Simulation summary

ZrSn2 (space group Fddd), (010) surface / r²SCAN / γ_surf: 1.11 J m⁻²
monoclinic PdSeO3 (space group #11), oxygen self-interstitial (O(i)) / r2SCAN+rVV10 with HSE06 band edges (remark: further charges may be stable) / trap level E_t − E_v (1-/2-): 1.75 eV / trap depth E_c − E_t (1-/2-): 1.09 eV
trigonal Zr3NbSi2C2 (space group #156) / PET-OMat-S (machine-learned potential) / formation enthalpy: -0.75 eV atom⁻¹
orthorhombic ScIrSn2 (space group #63) / r²SCAN / modulus of rigidity (G): 39.5 GPa / elastic modulus: 107 GPa / Poisson's ratio σ: 0.35 / calculated density: 9.65 g/cm3 / K: 121 GPa / universal anisotropy index A^U: 1.2
trigonal Rb3Mn2SnF9 (space group #164) / r2SCAN+U / Mn–F nearest-neighbor distance: 2.10 angstrom / Sn–F nearest-neighbor distance: 2.34 angstrom / Rb–F nearest-neighbor distance: 3.06 angstrom
cubic NbVW2 (space group #225) / LDA / average DOS within approximately ±0.2 eV of the Fermi level: 0.662 states/eV per atom / Fermi-surface average of v_F: 6.816 10⁵ m/s / modulus of rigidity (Hill average): 84.71 GPa / Young's modulus (Voigt–Reuss–Hill average): 229.7 GPa / C11: 422.9 GPa / C12: 187.0 GPa
α-Al2O3 (space group #167), magnesium–vacancy defect pair (Mg(Al)–V(O)) / r²SCAN / trap level E_t − E_v (1+/0): 3.05 eV / trap level E_t − E_v (0/1-): 3.92 eV
orthorhombic La2RhGe (space group #38) / HISS / average DOS within approximately ±0.2 eV of the Fermi level: 0.642 states/eV per atom / Fermi-surface average of v_F: 3.607 10⁵ m/s
rhombohedral Ac2IrTe (space group #166) / r2SCAN+rVV10 / real dielectric function ε_1(633 nm): 8.2 / imaginary part of the dielectric constant at a wavelength of 633 nm: 12
monoclinic PtN2S2 (space group #12) / r2SCAN+rVV10 / V_zz at the N nucleus: -11.5 ×10²¹ V/m² / quadrupole asymmetry parameter for nitrogen: 0.01 / abs(C_Q) for N: 5.67 MHz / maximum nitrogen nuclear quadrupole resonance (NQR) frequency: 4.26 MHz / V_zz at the S nucleus: -6.47 ×10²¹ V/m² / quadrupole asymmetry parameter for sulfur: 0.01
YRu2P2 (space group I4/mmm) / r²SCAN / cell volume per atom: 15.6 A^3/atom
Lu2Si2O7 (space group C2/m), interstitial O / r2SCAN with HSE06 band edges (remark: further charges may be stable) / zero-phonon energy for electron capture at a centre of charge 0: 3.88 eV / reorganization energy for electron capture by the q = 0 defect: 4.22 eV
amorphous Hf-La-Si-Ba-O (cation ratio Hf:La:Si:Ba = 58:28:8:6) / r2SCAN+rVV10 (remark: a learned potential made the glass; this method failed its lab check; its conductivities tend to be low) / k_AF (T = 600 K): 0.794 W m-1 K-1
orthorhombic MgSiAs2 (space group #33) / r²SCAN / mean clamped-ion dielectric constant: 8.591 / direction-averaged n(0): 2.931
perovskite LuCrO3, at 300 K / r2SCAN+U / phonon frequency at 50% of cumulative κ_lat (grain size 100 nm): 77 cm-1 / phonon frequency at 90% of cumulative κ_lat (grain size 100 nm): 311 cm-1
TaPt3 on diamond(111) / r²SCAN / interfacial energy: 4.04 J m⁻²
trigonal Al3NPSb (space group #156), on the lattice of Ga3NPSb / HSE06 / computed energy band gap: 0.00 eV
orthorhombic CdSnAsP (space group #24), mobile holes (h⁺) / r2SCAN + spin-orbit coupling (remark: The undoped crystal's own electrons and holes change the coefficient by 10 μV/K or more up to 10¹⁸ per cm³ at 600 K and up to 10¹⁹ at 900 K, and the second set's often at heavier doping and lower temperature too. Those values, of which some even have their sign reversed, hang on the gap, and on giving electrons and holes the same relaxation time. r2SCAN usually makes a gap too narrow. HSE06 gives these bands a gap of 0.75 eV) / peak relaxation-time-normalized power factor at 300 K with S at least 100 μV K⁻¹ in absolute value: 8.0 ×10¹⁰ W/(m K² s) / peak relaxation-time-normalized power factor at 600 K with S at least 100 μV K⁻¹ in absolute value: 34 ×10¹⁰ W/(m K² s)
La5Si3/Si (100) contact, with Mg segregation / r²SCAN / interfacial energy: 0.15 J m⁻²
C12H15N5O3 (space group P-1) / r2SCAN+rVV10 / cell volume per atom: 8.8 A^3/atom
antiperovskite La3AlN (space group Pm-3m) / r²SCAN / (1/ρ)(dρ/dT) at 300 K: 0.36 % per K / resistivity ρ at T = 77 K: 6.9 μΩ·cm / electrical resistivity ρ at 300 K of a 8 nm wire oriented along the most favourable of the three axes: 57 μΩ·cm / 300 K current-weighted mean free path of conduction electrons: 6.0 nm / Drude scattering time τ at 300 K: 12 fs / Wiedemann–Franz electronic thermal conductivity at 300 K: 19 W m-1 K-1
tetragonal SrCa2Sn9 (space group #123) / r²SCAN / strontium 4d density of states at the Fermi energy per eV per strontium atom: 0.21 / calcium 3d density of states at the Fermi energy per eV per calcium atom: 0.19 / tin 5s density of states at the Fermi energy per eV per tin atom: 0.030 / tin 5p density of states at the Fermi energy per eV per tin atom: 0.24
tetragonal NaLiSrGeO4 (space group #82) / HSE06 / computed minimum direct band gap: 5.65 eV / calculated density: 4.17 g/cm3 / ΔE vs. competing phases: 13 meV atom⁻¹
monoclinic Ba2Cu2O3 (space group #12) / r²SCAN / electron–LO-phonon coupling constant α_e: 2.92 / conduction-band polaron binding energy: 99 meV / polaron mass for electrons: 1.8 m_e / effective longitudinal optical phonon frequency: 33 meV
rhombohedral TlNdTe2 (space group #166) / r2SCAN+rVV10 / ⟨V_Bader⟩(Tl): 32.1 Å^3 / ⟨V_Bader⟩(Nd): 21.6 Å^3 / ⟨V_Bader⟩(Te): 44.8 Å^3
hexagonal NbAu2 (space group #191), germanium incorporated on the niobium sublattice (Ge(Nb)), 1 in 9 / HSEsol / average DOS within approximately ±0.4 eV of the Fermi level: 0.355 states/eV per atom
trigonal KNaIrCl6 (space group #163) / r2SCAN+rVV10 shifted to the HSE06 gap / n(E ⊥ c) at 589 nm: 1.81 / c-axis refractive index at 589 nm: 1.80
Ba2SrIn (space group I-4) / r²SCAN / cell volume per atom: 48.7 A^3/atom
Mg2Ag2Bi (space group P4/mbm) / r²SCAN / real dielectric function ε_1(633 nm): -21 / imaginary part of the dielectric constant at a wavelength of 633 nm: 24
tetragonal YHfSn (space group #129) / r²SCAN / K_0: 82 GPa
Tl3MnHf2Se6 (space group C2/m) / r2SCAN+rVV10 / magnetic moment at the Mn site: 4.34 μB
grossite CaAl4O7, at 300 K / r²SCAN / lattice contribution to the thermal conductivity: 9.7 W m-1 K-1 / lattice thermal conductivity κ_l in the absence of isotopic disorder: 9.7 W m-1 K-1 / lattice thermal conductivity including grain-boundary scattering (100 nm grains): 6.4 W m-1 K-1 / lattice component of thermal diffusivity: 4.3 mm²/s / volumetric specific heat at constant volume: 2.22 MJ/(m³ K) / specific-heat-weighted anharmonic phonon linewidth in percent of frequency: 1.2